Calculated properties

We ran r²SCAN on BaRh2SiS6 in P-1 and found that its ΔEf is -1.01 eV per atom.
We ran MACE-MPA-0 (machine-learned potential) on Ta₂Nb₃CN₄ in P3m1, trigonal and found that its ΔEf is -0.88 eV per atom.